DFT results

[r²SCAN] HfMo2SiC4 (P3m1): frequency of the lowest Γ-point optical mode (negative values denote imaginary frequencies) = 72.36 cm^-1
[r²SCAN] chalcopyrite BeSiN2 (I-42d, #122): frequency of the lowest Γ-point optical mode (negative values denote imaginary frequencies) = 456.9 cm^-1, relative permittivity ε_r (electronic contribution, averaged over directions) = 4.287, direction-averaged n(0) = 2.071, optical anisotropy Δn (n_e − n_o) = 0.009
[r²SCAN] B20 PdAl, +2% biaxial strain in the (001) plane, other dimensions held: frequency of the lowest Γ-point optical mode (negative values denote imaginary frequencies) = 117.0 cm^-1
[AM05] PtAgZn2 (Fm-3m, #225): frequency of the lowest Γ-point optical mode (negative values denote imaginary frequencies) = 119.7 cm^-1
[r2SCAN+D4] RbSbO2 (C2/c, #15): frequency of the lowest Γ-point optical mode (negative values denote imaginary frequencies) = 60.71 cm^-1, relative permittivity ε_r (electronic contribution, averaged over directions) = 3.446, direction-averaged n(0) = 1.857
[PET-MAD-S 1.6 (machine-learned potential)] Hf2ZnN (R-3m): frequency of the lowest Γ-point optical mode (negative values denote imaginary frequencies) = 106.2 cm^-1
[SevenNet-l3i5 (machine-learned potential)] MnCo4Cd2In (Pmmm, #47) (remark: doubtful: it relaxed to a cell whose proportions differ from the given one's by over 8%): frequency of the lowest Γ-point optical mode (negative values denote imaginary frequencies) = -51.34 cm^-1
[HSE06] KSe (P63/mmc): frequency of the lowest Γ-point optical mode (negative values denote imaginary frequencies) = 38.65 cm^-1
[HSE06] La2Rh4NiPtB2 (I4/mmm, #139): frequency of the lowest Γ-point optical mode (negative values denote imaginary frequencies) = 62.21 cm^-1
[PBEsol] Ta4Cr (R-3m): frequency of the lowest Γ-point optical mode (negative values denote imaginary frequencies) = 125.3 cm^-1
[r²SCAN] CdSbP (C2): frequency of the lowest Γ-point optical mode (negative values denote imaginary frequencies) = 49.03 cm^-1
[rVV10] Pt2S3Se (Pm, #6): frequency of the lowest Γ-point optical mode (negative values denote imaginary frequencies) = 103.9 cm^-1